Ga$_{4}$SnSb$_{2}$Se [I-42m], point defect V$_{\mathrm{Se}}$
functional: r2SCAN+rVV10 with HSE06 band edges
transition level above valence band (0/-2): 0.40 eV
transition level below conduction band (0/-2): 0.27 eV

ordered Cd$_{0.8}$Zn$_{0.2}$S [R3m], point defect Li$_{\mathrm{Zn}}$
functional: DD-RSH-CAM
transition level above valence band (+1/-1): 0.84 eV
transition level below conduction band (+1/-1): 1.94 eV

c-boron nitride, point defect V$_{\mathrm{N}}$
functional: r2SCAN
remark: v_N(-3) can rearrange into a lower defect; v_N(-3) has rearranged away from the named sites; v_N can rearrange into a lower defect; at or just beyond a band edge in HSE06
transition level above valence band (-1/-3): 5.24 eV

Cu$_{2}$BeSiTe$_{4}$ [I-42m], point defect V$_{\mathrm{Cu}}$
functional: DD-RSH-CAM
transition level above valence band (0/-1): 0.04 eV
transition level below conduction band (0/-1): 0.91 eV

SrMg$_{3}$SiN$_{4}$ [I4$_{1}$/a], point defect P$_{\mathrm{Si}}$
functional: r2SCAN with HSE06 band edges
transition level above valence band (+1/0): 3.42 eV
transition level below conduction band (+1/0): 0.34 eV
transition level above valence band (0/-1): 3.75 eV
transition level below conduction band (0/-1): 0.01 eV

barium hexafluorohafnate (BaHfF$_{6}$) [Cmme], point defect F$_{\mathrm{i}}$
functional: r2SCAN with HSE06 band edges
transition level above valence band (+1/0): 1.22 eV
transition level below conduction band (+1/0): 8.31 eV
transition level above valence band (0/-1): 2.43 eV
transition level below conduction band (0/-1): 7.09 eV

tetragonal SiS2 [I-42d], As on Si's site
functional: r2SCAN with HSE06 band edges
transition level above valence band (+1/0): 1.93 eV
transition level below conduction band (+1/0): 2.28 eV
transition level above valence band (0/-1): 2.25 eV
transition level below conduction band (0/-1): 1.95 eV

beta-gallium(III) oxide, Li$_{\mathrm{Ga}}$–Ca$_{\mathrm{Ga}}$ center
functional: PBE0
remark: the host may rearrange around Ca_Ga–Li_Ga(+1)
transition level above valence band (+1/0): 1.18 eV

CaLaAgTe3 [P21/m], Ca vacancy
functional: r2SCAN+rVV10 with HSE06 band edges
transition level above valence band (-1/-2): 0.35 eV
transition level below conduction band (-1/-2): 0.90 eV

celestine (strontium sulfate) [Pnma], point defect C$_{\mathrm{O}}$, site 4c at 0.41 0.25 0.91
functional: DD-RSH-CAM
transition level above valence band (+2/0): 4.89 eV
transition level below conduction band (+2/0): 5.79 eV
transition level above valence band (0/-1): 6.11 eV
transition level below conduction band (0/-1): 4.57 eV
transition level above valence band (-1/-2): 6.72 eV
transition level below conduction band (-1/-2): 3.95 eV

AuAsOS [P2$_{1}$], point defect N$_{\mathrm{S}}$, site 2a at 0.22 0.2 0.81
functional: r2SCAN with HSE06 band edges
remark: further charges may be stable
transition level above valence band (0/-1): 1.23 eV
transition level below conduction band (0/-1): 1.63 eV

cubic magnesium stannide, point defect V$_{\mathrm{Sn}}$
functional: HSE06
remark: further charges may be stable
transition level above valence band (+2/+1): 0.17 eV
transition level below conduction band (+2/+1): 0.03 eV
transition level above valence band (+1/0): 0.20 eV
transition level below conduction band (+1/0): 0.00 eV

YAl$_{3}$N$_{4}$ (yttrium aluminum nitride) [Cm], point defect C$_{\mathrm{N}}$, site 2a at 0.57 0 0.27
functional: r2SCAN with HSE06 band edges
transition level above valence band (+3/+2): 1.20 eV
transition level below conduction band (+3/+2): 2.51 eV
transition level above valence band (0/-1): 2.26 eV
transition level below conduction band (0/-1): 1.45 eV

wurtzite zinc oxide [P6$_{3}$mc], Si$_{\mathrm{Zn}}$–F$_{\mathrm{O}}$ center
functional: r2SCAN
remark: F_O–Si_Zn(+1) has rearranged away from the named sites; at or just beyond a band edge in HSE06
transition level above valence band (+3/+1): 1.60 eV

In$_{2}$Se$_{2}$S [I4$_{1}$md], point defect Ho$_{\mathrm{In}}$
functional: r2SCAN+rVV10 with HSE06 band edges
remark: 4f levels left out
transition level above valence band (+1/0): 0.28 eV
transition level below conduction band (+1/0): 2.07 eV
transition level above valence band (0/-2): 2.07 eV
transition level below conduction band (0/-2): 0.28 eV

AgAuO2 [P21/c], interstitial Au
functional: DD-RSH-CAM
remark: further charges may be stable
transition level above valence band (+1/0): 2.21 eV
transition level below conduction band (+1/0): 0.08 eV

chalcopyrite BeSnP$_{2}$, point defect O$_{\mathrm{P}}$
functional: r2SCAN with HSE06 band edges
remark: further charges may be stable
transition level above valence band (+1/-1): 0.61 eV
transition level below conduction band (+1/-1): 1.03 eV

Cu$_{3}$PSe$_{2}$S$_{2}$ [Pmn2$_{1}$], point defect N$_{\mathrm{S}}$
functional: r2SCAN with HSE06 band edges
transition level above valence band (0/-1): 0.06 eV
transition level below conduction band (0/-1): 1.51 eV

amorphous indium-gallium-zinc-oxygen (14.3 at.% In, 14.3 at.% Ga, 14.3 at.% Zn and 57.1 at.% O), point defect Ru$_{\mathrm{In}}$, mean over sites
functional: r2SCAN
remark: the same calculation in HSE06 failed its lab check; a learned potential made the glass
transition level above valence band (+3/+2): -0.36 eV
transition level above valence band (+2/+1): 0.76 eV
transition level above valence band (+1/0): 1.62 eV
transition level above valence band (0/-1): 2.71 eV

stibioclaudetite (SbAsO$_{3}$) [P2$_{1}$/c], point defect O$_{\mathrm{i}}$
functional: r2SCAN+rVV10 with HSE06 band edges
transition level above valence band (+2/+1): 0.47 eV
transition level below conduction band (+2/+1): 4.03 eV
transition level above valence band (+1/0): 0.56 eV
transition level below conduction band (+1/0): 3.93 eV
transition level above valence band (0/-2): 2.80 eV
transition level below conduction band (0/-2): 1.69 eV

ordered Mg$_{0.25}$Hg$_{0.75}$S [P-43m], point defect S$_{\mathrm{Hg}}$
functional: r2SCAN+rVV10 with HSE06 band edges
transition level above valence band (0/-1): 1.25 eV
transition level below conduction band (0/-1): 0.12 eV
transition level above valence band (-1/-2): 1.31 eV
transition level below conduction band (-1/-2): 0.06 eV

hafnia (HfO$_{2}$) [Pca2$_{1}$], Si$_{\mathrm{Hf}}$–F$_{\mathrm{O}}$ center
functional: r2SCAN
remark: some electrons of F_O–Si_Hf(-3) may be the host's own; some electrons of F_O–Si_Hf(-5) may be the host's own; F_O–Si_Hf(-5) may not be converged; the host may rearrange around F_O–Si_Hf(-5)
transition level above valence band (-3/-5): 4.83 eV

V2Te2O9 [P21/c], Te on V's site, site 4e at -0.0 0.25 0.04
functional: r2SCAN with HSE06 band edges
transition level above valence band (0/-1): 2.51 eV
transition level below conduction band (0/-1): 0.73 eV

Hf$_{3}$SiO$_{8}$ [I-42m], point defect Si$_{\mathrm{i}}$
functional: HSE06
remark: further charges may be stable
transition level above valence band (+4/+2): 4.39 eV
transition level below conduction band (+4/+2): 1.93 eV
transition level above valence band (+2/0): 4.63 eV
transition level below conduction band (+2/0): 1.69 eV
transition level above valence band (0/-2): 4.64 eV
transition level below conduction band (0/-2): 1.68 eV

zircon-type scandium arsenate, point defect N$_{\mathrm{O}}$
functional: HSE06
remark: further charges may be stable
transition level above valence band (+3/+2): 1.22 eV
transition level below conduction band (+3/+2): 4.78 eV
transition level above valence band (+2/+1): 1.69 eV
transition level below conduction band (+2/+1): 4.31 eV
transition level above valence band (+1/0): 1.98 eV
transition level below conduction band (+1/0): 4.02 eV

rubidium niobate (RbNbO$_{3}$) [P4mm], point defect C$_{\mathrm{O}}$, site 2c at 0.5 0 0.6
functional: HSE06
transition level above valence band (+4/+3): 2.01 eV
transition level below conduction band (+4/+3): 1.05 eV
transition level above valence band (-1/-2): 2.55 eV
transition level below conduction band (-1/-2): 0.51 eV

GaAl2N3 [Cc], N vacancy, site 4a at 0.37 0.41 0.12
functional: r2SCAN with HSE06 band edges
transition level above valence band (0/-1): 4.07 eV
transition level below conduction band (0/-1): 0.49 eV

bromellite (beryllium oxide), H$_{\mathrm{i}}$–F$_{\mathrm{O}}$ center
functional: r2SCAN
transition level above valence band (+2/0): 3.50 eV
transition level above valence band (0/-2): 7.79 eV

LaGaOS$_{2}$ [Pbcm], point defect V$_{\mathrm{S}}$, site 4d at 0.34 0.51 0.25
functional: DD-RSH-CAM
remark: further charges may be stable
transition level above valence band (+2/0): 1.89 eV
transition level below conduction band (+2/0): 1.53 eV

Li$_{4}$TaNb$_{3}$O$_{12}$ (lithium tantalum niobium oxide) [R3], point defect Ti$_{\mathrm{Nb}}$, site 3a at 0 0 0.86
functional: r2SCAN with HSE06 band edges
transition level above valence band (+3/+2): 1.01 eV
transition level below conduction band (+3/+2): 4.03 eV

Ga4AsP3 [P-43m], interstitial H
functional: DD-RSH-CAM
transition level above valence band (+1/-1): 1.20 eV
transition level below conduction band (+1/-1): 0.76 eV

CaGa2Se4 [I422], interstitial Se
functional: r2SCAN+rVV10 with HSE06 band edges
transition level above valence band (+2/+1): 1.29 eV
transition level below conduction band (+2/+1): 1.33 eV
transition level above valence band (+1/0): 1.95 eV
transition level below conduction band (+1/0): 0.67 eV
transition level above valence band (0/-1): 2.05 eV
transition level below conduction band (0/-1): 0.57 eV